Pd₄SnB (space group Cmc2₁) was studied in r²SCAN, where its convex hull distance ΔE_hull equals 72 meV per atom, its cohesive energy Ec equals 4.64 eV per atom, its DOS at EF equals 0.36 per eV per atom, its bare linear specific-heat coefficient γb equals 5.10 mJ/(mol K²), its calculated density equals 10.06 g/cm3 and its SOC-corrected formation energy equals -0.325 eV per atom.
Within r²SCAN, TiVSnC (space group P-3m1) is found to have a convex hull distance ΔE_hull of 22 meV per atom, a cohesive energy Ec of 5.65 eV per atom, a DOS at EF of 0.46 per eV per atom, a bare linear specific-heat coefficient γb of 4.36 mJ/(mol K²), a calculated density of 6.73 g/cm3 and a SOC-corrected formation energy of -0.593 eV per atom.
BaCuAs2 (space group Cmcm) was studied in r²SCAN, where its convex hull distance ΔE_hull equals 20 meV per atom, its cohesive energy Ec equals 3.66 eV per atom, its DOS at EF equals 0.28 per eV per atom, its bare linear specific-heat coefficient γb equals 2.64 mJ/(mol K²) and its calculated density equals 6.37 g/cm3.
ordered Hf₀.₅Ti₀.₅O₂ (space group I4₁/amd) was studied in GGA-PBEsol, where its lowest zone-center optical phonon frequency (negative if imaginary) equals 106.4 cm^-1, its isotropically averaged linear thermal expansion coefficient (TEC) at 300 K equals 3.178 10⁻⁶/K, its Grüneisen γ(300 K) equals 0.767, its molar heat capacity at constant pressure and 300 K equals 56.52 J/(mol K) and its standard entropy at 298.15 K equals 61.02 J/(mol K).
Hf5Rh6In (space group Immm) was studied in r²SCAN, where its convex hull distance ΔE_hull equals 43 meV per atom, its cohesive energy Ec equals 6.45 eV per atom, its DOS at EF equals 0.59 per eV per atom, its bare linear specific-heat coefficient γb equals 16.7 mJ/(mol K²), its calculated density equals 13.12 g/cm3 and its SOC-corrected formation energy equals -0.884 eV per atom.
NbW₇ (space group P4/mmm) was studied in PBEsol+DMFT, where its Sommerfeld coefficient γ equals 7.240 mJ/(mol K²).
Within r²SCAN, Mg₃ZrAu₄ (space group P4/mmm) is found to have a convex hull distance ΔE_hull of 24 meV per atom, a cohesive energy Ec of 3.67 eV per atom, a DOS at EF of 0.37 per eV per atom, a bare linear specific-heat coefficient γb of 6.96 mJ/(mol K²), a calculated density of 10.93 g/cm3 and a SOC-corrected formation energy of -0.616 eV per atom.
Within PBEsol+DMFT, CuAl2-type iron digermanide (FeGe2) (at 3 GPa) is found to have a Sommerfeld coefficient γ of 29.376 mJ/(mol K²).
Within r²SCAN, La(SO₄)Cl (space group P2₁/c) is found to have a 50 K vibrational entropy of 15.4 J/(mol K), a 100 K vibrational entropy of 49.7 J/(mol K), a 200 K vibrational entropy of 109.9 J/(mol K), a 298 K vibrational entropy of 155.4 J/(mol K), a 600 K vibrational entropy of 252.7 J/(mol K) and a 1000 K vibrational entropy of 335.3 J/(mol K).
AgB4O6F (space group C2) was studied in r2SCAN+rVV10, where its 50 K vibrational entropy equals 25 J/(mol K), its 100 K vibrational entropy equals 66 J/(mol K), its 200 K vibrational entropy equals 133 J/(mol K), its 298 K vibrational entropy equals 191 J/(mol K), its 600 K vibrational entropy equals 332 J/(mol K) and its 1000 K vibrational entropy equals 463 J/(mol K).
Within PBEsol+DMFT, MoVSe₄ (space group Pmma) is found to have a Sommerfeld coefficient γ of 11.496 mJ/(mol K²).
Within r²SCAN, K₃NaMo₂O₈ (space group C2/c) is found to have a 50 K vibrational entropy of 53 J/(mol K), a 100 K vibrational entropy of 146 J/(mol K), a 200 K vibrational entropy of 293 J/(mol K), a 298 K vibrational entropy of 398 J/(mol K), a 600 K vibrational entropy of 609 J/(mol K) and a 1000 K vibrational entropy of 780 J/(mol K).
VSiF₆ (space group R-3) was studied in r2SCAN+U, where its 50 K vibrational entropy equals 8.8 J/(mol K), its 100 K vibrational entropy equals 34.4 J/(mol K), its 200 K vibrational entropy equals 93.6 J/(mol K), its 298 K vibrational entropy equals 146.4 J/(mol K), its 600 K vibrational entropy equals 264.0 J/(mol K) and its 1000 K vibrational entropy equals 360.8 J/(mol K).
Within r²SCAN, LaPtAlSi₂ (space group I4mm) is found to have a convex hull distance ΔE_hull of 83 meV per atom, a cohesive energy Ec of 5.39 eV per atom, a DOS at EF of 0.34 per eV per atom, a bare linear specific-heat coefficient γb of 4.05 mJ/(mol K²), a calculated density of 7.27 g/cm3 and a SOC-corrected formation energy of -0.874 eV per atom.
The (001) surface plane of WMo₂Si₆ (space group Fmmm) (6.8 Å film) was studied in PBEsol+DMFT, where its Sommerfeld coefficient γ equals 14.121 mJ/(mol K²).
Within PBEsol+DMFT, Ti₂FeIn (space group P4/mmm) is found to have a Sommerfeld coefficient γ of 15.888 mJ/(mol K²).
VNi₂Pd (space group I4/mmm) was studied in r²SCAN, where its convex hull distance ΔE_hull equals 69 meV per atom, its cohesive energy Ec equals 4.69 eV per atom, its DOS at EF equals 0.68 per eV per atom, its bare linear specific-heat coefficient γb equals 6.40 mJ/(mol K²) and its calculated density equals 9.43 g/cm3.
Within self-consistent phonons (a learned potential corrected by r2SCAN, on DFT's structure as the potential relaxed it when warm), brownmillerite Sr₂In₂O₅ (temperature: 300) is found to have a SCPH phonon free energy at 300 K using a machine-learned potential corrected to r2SCAN of 12.5 meV per atom, a SCPH phonon entropy Sph(300 K) from an ML potential with an r²SCAN correction of 228.6 J/(mol K), a temperature above which the structure is dynamically stable by SCPH with a machine-learning potential corrected to r2SCAN of 0.0 K and a degree of anharmonicity σ at 300 K from SCPH with a machine-learned potential corrected to r2SCAN, neglecting zero-point vibrations of 0.23.
Zr₂MoGe₂ (space group P4/mbm) was studied in PBEsol+DMFT, where its Sommerfeld coefficient γ equals 3.650 mJ/(mol K²).
TiNb₄Se₈ (space group P6₃/mmc) (double counting: fixed, bands: pbesol, kelvin: 600) was studied in PBEsol+DMFT at 600 K with a fixed double counting, where its magnetic-ion share of the DMFT DOS at the gap edge where that share is smaller (0 if gapless or if a wide band sets the gap) equals 0.00 % and its electronic heat capacity coefficient by DMFT equals 17 mJ/(mol K²).
Within r2SCAN+rVV10, In₂S₅ (space group Cc) is found to have a CV at 50 K of 52.5 J/(mol K), a CV at 100 K of 95.9 J/(mol K), a CV at 200 K of 141.4 J/(mol K), a CV at 298 K of 157.5 J/(mol K), a CV at 600 K of 170.1 J/(mol K) and a CV at 1000 K of 172.9 J/(mol K).
Within GGA-PBEsol, ordered Sc₀.₈Al₀.₂N (space group I4/m) is found to have a standard entropy at 298.15 K of 30.50 J/(mol K).
Within r²SCAN, YCuOTe (space group P4/nmm) is found to have a CV at 50 K of 34.4 J/(mol K), a CV at 100 K of 60.4 J/(mol K), a CV at 200 K of 82.0 J/(mol K), a CV at 298 K of 90.4 J/(mol K), a CV at 600 K of 97.2 J/(mol K) and a CV at 1000 K of 98.8 J/(mol K).
Sn₂WMoSe₈ (space group P3m1) was studied in PBEsol+DMFT, where its Sommerfeld coefficient γ equals 5.62 mJ/(mol K²).